Calculated properties

FeCo2BSn [P4/mmm] / PET-OMat-S (machine-learned potential) / unit cell volume (Z = 1) 58.09 Å³ / volume per atom 11.62 Å³
Mg3MnFe2Pt6 [Cmmm] / BEEF-vdW (remark: not the ground state) / cell volume 369.4 Å³ / number of atoms in the cell 24
YAs (yttrium monoarsenide) [F-43m] / HSE06 / cell volume 268.8 Å³ / number of formula units Z 4 / volume per atom 33.60 Å³
InAl7As5Bi3 [R3m] / r2SCAN / volume of the unit cell (hexagonal axes, Z = 3) 1287 Å³
WRhPtNi [I-4m2] / LDA / unit cell volume 106.3 Å³ / number of formula units Z 2
Zn2Ga2Sn [P-3m1] / r2SCAN+rVV10 / volume of the unit cell (Z = 1) 97.21 Å³
CaYAg6 [C2/m] / r2SCAN / unit cell volume 323.4 Å³ / number of formula units Z 2
HfZr2NbO8 [Pmm2] / CHGNet 0.3.0 (machine-learned potential) / unit cell volume (12 atoms) 137.5 Å³